Calculated properties

rhombohedral Pb2CdSn2S5 (No. 166) by LDA → softest optical mode frequency at q = 0 (negative if unstable) 40.69 cm-1
tetragonal NbAg4 (No. 87), under biaxial strain of -3% in the (001) plane, other dimensions fixed by r2SCAN → softest optical mode frequency at q = 0 (negative if unstable) 127.9 cm-1
Li3H3P2 (Pm) by r2SCAN → softest optical mode frequency at q = 0 (negative if unstable) -202.9 cm-1, one-third of the trace of the high-frequency dielectric tensor 4.118, orientationally averaged refractive index in the long-wavelength limit 2.029
orthorhombic Sr2CuS3 (No. 71), with the lattice vectors of Ba2CuS3 by HSE12 → softest optical mode frequency at q = 0 (negative if unstable) 65.53 cm-1
trigonal ZrSn2S5Se (No. 156) by PET-OMat-S+D3(BJ) (machine-learned potential) → softest optical mode frequency at q = 0 (negative if unstable) 23.45 cm-1
cubic Lu4O (No. 221) by MACE-MPA-0 (machine-learned potential) → softest optical mode frequency at q = 0 (negative if unstable) 80.63 cm-1
orthorhombic HfNb2Mo3 (No. 65) by PET-OMat-S (machine-learned potential) → softest optical mode frequency at q = 0 (negative if unstable) 50.96 cm-1
tetragonal TaRh2Al (No. 139) by PBEsol → softest optical mode frequency at q = 0 (negative if unstable) 136.9 cm-1, basal-plane resistivity due to electron-phonon scattering at 300 K 59.93 μΩ-cm, c-axis resistivity due to electron-phonon scattering at 300 K 19.46 μΩ-cm, electron-phonon interaction constant lambda 0.534, electron mean free path λ (300 K) 6.227 nm
rhombohedral RbCrF6 (No. 148) by LDA → softest optical mode frequency at q = 0 (negative if unstable) 100.4 cm-1
rhombohedral ditungsten nitride (No. 166), under 8 GPa by HSE06 → softest optical mode frequency at q = 0 (negative if unstable) 101.5 cm-1
tetragonal MgSc2Pd3 (No. 123), under 5 GPa by r2SCAN → softest optical mode frequency at q = 0 (negative if unstable) 88.59 cm-1
HgZn5S4Te2 (R3) by PET-OMAD-S (machine-learned potential) → softest optical mode frequency at q = 0 (negative if unstable) 40.69 cm-1